At the r²SCAN level, Rb2Al2Si3O10 (Fdd2) shows an elastic constant (C44) of 20.4 GPa, an elastic constant (C55) of 18.2 GPa and an elastic constant (C66) of 40.2 GPa.
According to r²SCAN, AlAs3Ca2Pt7 (I-4m2) has an elastic constant (C11) of 202 GPa, an elastic constant (C12) of 106 GPa, an elastic constant (C13) of 122 GPa, an elastic constant (C33) of 215 GPa, an elastic constant (C44) of 51.3 GPa and an elastic constant (C66) of 34.2 GPa.
According to r2SCAN+rVV10, As4BaSr5 (C2/m) has an elastic constant (C11) of 43.0 GPa, an elastic constant (C12) of 35.0 GPa, an elastic constant (C13) of 7.0 GPa, an elastic constant (C22) of 74.1 GPa, an elastic constant (C23) of 20.3 GPa and an elastic constant (C33) of 98.0 GPa.
According to r²SCAN, BaNiN (P4/mmm) has an elastic constant (C11) of 116 GPa, an elastic constant (C12) of 58.5 GPa, an elastic constant (C13) of 19.8 GPa, an elastic constant (C33) of 417 GPa, an elastic constant (C44) of 17.5 GPa and an elastic constant (C66) of 50.2 GPa.
According to r2SCAN+rVV10, C12H13BN8 (P2_1) has an elastic constant (C11) of 17.1 GPa, an elastic constant (C12) of 11.1 GPa, an elastic constant (C13) of 9.8 GPa, an elastic constant (C22) of 26.4 GPa, an elastic constant (C23) of 4.3 GPa and an elastic constant (C33) of 39.7 GPa.
According to r²SCAN, La2O7Sb2 (P1) has an elastic constant (C45) of -4.6 GPa, an elastic constant (C46) of -5.4 GPa and an elastic constant (C56) of 6.5 GPa.
According to r²SCAN, FePt6V (P4/mmm) has an elastic constant (C11) of 358 GPa, an elastic constant (C12) of 200 GPa, an elastic constant (C13) of 202 GPa, an elastic constant (C33) of 352 GPa, an elastic constant (C44) of 129 GPa and an elastic constant (C66) of 127 GPa.
According to r²SCAN, Ir3Se6Te2 (R-3) has an elastic constant (C11) of 158 GPa, an elastic constant (C12) of 54.7 GPa, an elastic constant (C13) of 51.3 GPa, an elastic constant (C33) of 140 GPa, an elastic constant (C44) of 71.2 GPa and an elastic constant (C14) of 12.2 GPa.
At the r²SCAN level, AsPdZr (P-62m) shows an elastic constant (C11) of 220 GPa, an elastic constant (C12) of 119 GPa, an elastic constant (C13) of 121 GPa, an elastic constant (C33) of 215 GPa and an elastic constant (C44) of 77.4 GPa.
At the r²SCAN level, AgGaLa (C2/m) shows an elastic constant (C46) of 4.1 GPa.
According to r²SCAN, La2Cu2O5 (Pbam) has an elastic constant (C44) of 46.3 GPa, an elastic constant (C55) of 76.8 GPa and an elastic constant (C66) of 82.0 GPa.
At the r2SCAN+rVV10 level, Ca4MgTe5 (R-3m) shows an elastic constant (C11) of 76.3 GPa, an elastic constant (C12) of 24.6 GPa, an elastic constant (C13) of 28.3 GPa, an elastic constant (C33) of 74.4 GPa, an elastic constant (C44) of 32.5 GPa and an elastic constant (C14) of 6.1 GPa.
At the r²SCAN level, Cr3Mn2Ga2 (R-3m) shows an elastic constant (C11) of 198 GPa, an elastic constant (C12) of 42.4 GPa, an elastic constant (C13) of 34.1 GPa, an elastic constant (C33) of 211 GPa, an elastic constant (C44) of 46.3 GPa and an elastic constant (C14) of 39.9 GPa.
At the r²SCAN level, ScY5Zn4 (Pmmm) shows an elastic constant (C44) of 49.3 GPa, an elastic constant (C55) of 49.0 GPa and an elastic constant (C66) of 43.5 GPa.
At the r²SCAN level, Ir3Mg2Y3Zn (Amm2) shows an elastic constant (C11) of 147 GPa, an elastic constant (C12) of 88.0 GPa, an elastic constant (C13) of 91.4 GPa, an elastic constant (C22) of 156 GPa, an elastic constant (C23) of 70.0 GPa and an elastic constant (C33) of 150 GPa.
At the r²SCAN level, BO3Rh (R-3c) shows an elastic constant (C11) of 467 GPa, an elastic constant (C12) of 171 GPa, an elastic constant (C13) of 163 GPa, an elastic constant (C33) of 252 GPa, an elastic constant (C44) of 133 GPa and an elastic constant (C14) of 50.4 GPa.
According to r²SCAN, PtRhSn (P6_3/mmc) has an elastic constant (C11) of 285 GPa, an elastic constant (C12) of 221 GPa, an elastic constant (C13) of 121 GPa, an elastic constant (C33) of 315 GPa and an elastic constant (C44) of 24.2 GPa.
At the r²SCAN level, Ba2Ga7Zn (P-4m2) shows an elastic constant (C11) of 91.0 GPa, an elastic constant (C12) of 30.1 GPa, an elastic constant (C13) of 38.3 GPa, an elastic constant (C33) of 91.5 GPa, an elastic constant (C44) of 38.3 GPa and an elastic constant (C66) of 38.1 GPa.
At the r²SCAN level, Hf5In (Cmmm) shows an elastic constant (C44) of 72.7 GPa, an elastic constant (C55) of 94.6 GPa and an elastic constant (C66) of 65.5 GPa.
At the r2SCAN+rVV10 level, C4H4CoN2O6V2 (C2/c) shows an elastic constant (C44) of 23.8 GPa, an elastic constant (C55) of 40.6 GPa, an elastic constant (C66) of 26.4 GPa, an elastic constant (C15) of 4.7 GPa, an elastic constant (C25) of -0.5 GPa and an elastic constant (C35) of -0.3 GPa.
According to r2SCAN+rVV10, C12H18N4 (P21/c) has an elastic constant (C11) of 23.2 GPa, an elastic constant (C12) of 10.8 GPa, an elastic constant (C13) of 4.8 GPa, an elastic constant (C22) of 19.3 GPa, an elastic constant (C23) of 11.7 GPa and an elastic constant (C33) of 14.5 GPa.
According to r²SCAN, Ca2MgMoN4 (Pmn2_1) (remark: elastically unstable) has an elastic constant (C11) of 157 GPa, an elastic constant (C12) of 78.7 GPa, an elastic constant (C13) of 70.5 GPa, an elastic constant (C22) of 176 GPa, an elastic constant (C23) of 93.9 GPa and an elastic constant (C33) of 104 GPa.
At the r²SCAN level, Ca3Tl5 (Cmcm) shows an elastic constant (C11) of 61.3 GPa, an elastic constant (C12) of 31.6 GPa, an elastic constant (C13) of 24.3 GPa, an elastic constant (C22) of 48.8 GPa, an elastic constant (C23) of 28.1 GPa and an elastic constant (C33) of 52.9 GPa.
According to r2SCAN+rVV10, AlSbSr2Te5 (Cmc2_1) has an elastic constant (C44) of 14.9 GPa, an elastic constant (C55) of 31.7 GPa and an elastic constant (C66) of 19.2 GPa.